Computed values

Cmcm Y3Ge4(001) on Pna21 MgSiN2(010) by r2SCAN+rVV10 → shortest interfacial contact distance 2.18 angstrom, interface dipole barrier -1.07 eV
V2C(010)/BP(110) stack by r2SCAN+rVV10 → shortest interfacial contact distance 1.63 angstrom, interface dipole barrier -1.88 eV
Ta2Te3(20-1)/SrSb2O6(10-12) stack by r2SCAN+rVV10 → shortest interfacial contact distance 3.14 angstrom, interface dipole barrier -0.63 eV
LaSb(100)/ilmenite-type CaSnO3(0001) stack by r2SCAN+rVV10 → shortest interfacial contact distance 2.56 angstrom, interface dipole barrier 2.70 eV
AgScSe2(10-12)/CuBSe2(110) stack by r2SCAN+rVV10 → shortest interfacial contact distance 2.12 angstrom, interface dipole barrier 0.07 eV
Ti(0001)/GaF3(10-11) stack by r2SCAN+rVV10 → shortest interfacial contact distance 2.01 angstrom, interface dipole barrier -0.919 eV
TiAl3(101)/MnTe(0001) stack by r2SCAN+rVV10 → shortest interfacial contact distance 2.60 angstrom, interface dipole barrier -0.81 eV
Hf5Si3(10-10)/BaO(100) stack by r2SCAN+rVV10 → shortest interfacial contact distance 2.01 angstrom
Pmmn Cu3Ge(001) on Cc Cu2SiSe3(010) by r2SCAN+rVV10 → shortest interfacial contact distance 2.34 angstrom, interface dipole barrier -0.15 eV
InP(100)/LaSeF(10-10) stack by r2SCAN+rVV10 → shortest interfacial contact distance 2.15 angstrom
CoGa(110)/CaNb2O4(100) stack by r2SCAN+rVV10 → shortest interfacial contact distance 2.63 angstrom, interface dipole barrier 1.18 eV
Pt(110)/Bi2MgO6(110) stack by r2SCAN+rVV10 → shortest interfacial contact distance 1.95 angstrom, interface dipole barrier -1.40 eV